First-principles data

amorphous SiO2/largely crystalline HfO2 stack with an Mo–Pa oxide layer, 75% Mo and 25% Pa by r²SCAN (remark: a learned potential made the glass) => added thickness 4.216 Å
triclinic C28H32B2N8O2S4U [P-1] by HSE => theoretical minimum direct energy gap 2.74 eV, theoretical SOC-corrected band gap 2.53 eV, theoretical min. direct gap (incl. SOC) 2.53 eV
cubic GaAl3N4 [P-43m] by r²SCAN => mean net atomic charge of Ga from Bader analysis 1.62 e, mean net atomic charge of Al from Bader analysis 2.48 e, mean net atomic charge of N from Bader analysis -2.26 e
monoclinic La2ZnSn2 [C2/m] by r²SCAN => plasma energy 1.54 eV, rms band velocity at the Fermi level 3.78 ×10⁵ m/s, figure of merit ρ0λ 82.3 ×10⁻¹⁶ Ω m², lowest plasma frequency ωp 1.34 eV, maximum plasma frequency 1.67 eV, ρλ product along the best axis 71.6 ×10⁻¹⁶ Ω m²
tetragonal LaIrPN [P4/nmm] by r²SCAN => DOS(EF) 0.21 per eV per atom
tetragonal Rh2InAl [P4/mmm] by r2SCAN+rVV10 => net spin moment 0.00 μB/atom
cubic ThAu2Hg [Fm-3m] by r²SCAN => formation energy per atom -0.59 eV per atom
MnBiSe2Br, film, in (001) orientation,, approx. thickness 13 Å, As instead of the outermost Bi by GGA-PBEsol => net spin moment 0.97 μB/atom